{"formula": "TiMn2 Laves phase", "xc": "LAK", "cell volume V (Z = 4) [Å³]": 187.9}
{"formula": "tetragonal AuZn2AlTe4", "sg": "I-42m, No. 121", "xc": "PBEsol", "unit-cell volume (Z = 2) [Å³]": 458.8, "volume per atom [Å³]": 28.67}
{"formula": "cubic HfNi4Au", "sg": "F-43m, No. 216", "xc": "HISS+SOC", "unit cell volume [Å³]": 304.3, "number of atoms in the cell": 24, "volume per atom [Å³]": 12.68}
{"formula": "LiAu2SbI6", "sg": "P4/m", "xc": "SevenNet-l3i5+D3(BJ) (machine-learned potential)", "remark": "doubtful: it relaxed to a cell whose proportions differ from the given one's by over 8%", "volume of the unit cell [Å³]": 343.5, "number of formula units Z": 1}
{"formula": "orthorhombic NbCo2Ir", "sg": "Cmcm, No. 63", "xc": "r2SCAN", "volume of the conventional unit cell (16 atoms) [Å³]": 211.2}
{"formula": "cubic ZnSe2", "sg": "Fm-3m, No. 225", "xc": "MACE-MPA-0 (machine-learned potential)", "unit cell volume (12 atoms) [Å³]": 263.3}
{"formula": "tetragonal YFe8Al4", "sg": "I4/mmm, No. 139", "xc": "r2SCAN", "unit cell volume (26 atoms) [Å³]": 363.5}
{"formula": "CdMgTe2", "sg": "P3m1", "xc": "PET-OMAD-S (machine-learned potential)", "unit-cell volume [Å³]": 135.2, "number of atoms in the cell": 4}
{"formula": "tetragonal Fe3Al2Si", "sg": "P4/mmm, No. 123", "xc": "BEEF-vdW", "remark": "doubtful: it relaxed to a cell whose proportions differ from the given one's by over 8%", "unit cell volume [Å³]": 68.21, "number of atoms in the cell": 6}
{"formula": "hexagonal Pd3Si2", "sg": "P-6m2, No. 187", "xc": "PET-OMat-S (machine-learned potential)", "unit cell volume [Å³]": 79.05, "number of formula units Z": 1}
{"formula": "Ba2SiO4", "sg": "P21/m", "xc": "HSE06", "cell volume [Å³]": 253.1, "number of atoms in the cell": 14, "volume per atom [Å³]": 18.08}
{"formula": "Nb8Ni3Pt", "sg": "I4mm", "xc": "r2SCAN", "unit-cell volume (24 atoms) [Å³]": 383.7}